Simulation summary

With vdW-DF2, we obtain for GeSe3 (P21/m) a conventional cell volume of 242.3 Å³ and a number of atoms in the cell of 8.

Calculations on Nb2SeSCl2 (P3m1) with r2SCAN+D4 yield a conventional cell volume of 122.8 Å³ and a number of formula units Z of 1.

Calculations on B3Al2P5 (R3m) with PET-MAD-S 1.6 (machine-learned potential) yield a conventional cell volume (hexagonal axes, Z = 3) of 447.3 Å³.

With rVV10, we obtain for monoclinic GaBiIn2S6 (Cm) a conventional cell volume (Z = 2) of 496.4 Å³.

Calculations on trigonal In2GaP3 (P3m1) with GFN1-xTB (tight binding) yield a conventional cell volume (Z = 1) of 149.2 Å³ and a volume per atom of 24.87 Å³.

With DFT-PBEsol, we obtain for Cu3C (R-3c) a conventional cell volume (hexagonal axes) of 261.1 Å³ and a number of formula units Z of 6.

With r2SCAN+U, we obtain for monoclinic La2MgCoO6 (P21/c) a conventional cell volume of 229.4 Å³ and a number of atoms in the cell of 20.

With DFT-PBEsol, we obtain for monoclinic Ga6PSb4As (C2) a conventional cell volume of 622.3 Å³ and a number of formula units Z of 2.

With rMS-RPBEl, we obtain for trigonal Ti12Al6C5N (P-31m) a conventional cell volume (24 atoms) of 333.7 Å³.

Calculations on La2BeB7 (P4bm) with DFT (r2SCAN) yield a conventional cell volume of 235.2 Å³ and a number of atoms in the cell of 20.

Calculations on tetragonal NbVAl6 (P4/mmm) with DFT-PBEsol yield a conventional cell volume (Z = 1) of 120.4 Å³ and a volume per atom of 15.05 Å³.

Calculations on cubic W3Pt (Pm-3n) with DFT-PBEsol yield a conventional cell volume of 124.2 Å³, a number of formula units Z of 2 and a volume per atom of 15.53 Å³.